When the (001) surface of BaAuAl2Ge (space group I4mm) is calculated with r2SCAN (remark: on the first side of (001), with the saddle 0.31 eV below the gas), the r2SCAN H2O(g) dissociative chemisorption barrier is 0.00 eV.